Simulation summary

## VCrMg₁₄O₁₆ [#123]
HSE06 results
computed bandgap: 2.85 eV

## InAu [#194]
MS2 results
computed bandgap: 0.00 eV
experimental value: InAu (phase not stated): band gap 0 eV (a metal, no gap)

## SrNi2In2 [C2/m], (110) surface, 11.4 Å film
r2SCAN+rVV10 results
computed bandgap: 0.00 eV

## Nb₂ZrZnO₈ [#15]
HSE06 results
computed bandgap: 4.93 eV